First-principles data

hexagonal NiSc6Sb2 in P-62m
functional: DFT-r2SCAN
total magnetic moment per formula unit: 4.31 μB

triclinic AuRh4Mn in P-1
functional: HSE03
remark: another spin order may be lower
net magnetisation: 3.64 μB per formula unit

monoclinic InGe in P2_1/m
functional: DFT-r2SCAN
net magnetisation: 0.00 μB per formula unit

tetragonal Mn3Ca2As2O2 in I-4m2
functional: DFT-HSE06
remark: another spin order may be lower
total magnetic moment: 4.76 μB/formula unit

hexagonal CuCo in P-6m2
functional: DFT-PBE
magnetic moment: 1.67 μB/formula unit

tetragonal CoMnYGe2 in I-4m2
functional: DFT-PBEsol
remark: other calculations of this phase find no net moment
net moment per formula unit: 2.38 μB

trigonal GaV8C4 in P-3m1
functional: DFT-r2SCAN
total spin moment: 0.00 μB/formula unit

Li2Au in I4/mcm
functional: DFT-r2SCAN
net moment: 0.00 μB/formula unit

rhombohedral CuFeO3 in R-3
functional: DFT-r2SCAN
remark: not the ground state
magnetic moment: 3.0 μB per formula unit

monoclinic Ni3CoGe4 in P2_1/m
functional: DFT-r2SCAN
net moment: 0.00 μB/formula unit

Sc2Co3Al in P63/mmc
functional: DFT-r2SCAN
net magnetic moment: 3.68 μB per formula unit

orthorhombic Pt4CoFe5 in Cmmm
functional: DFT-r2SCAN
remark: another spin order may be lower
total spin moment: 18.36 μB per formula unit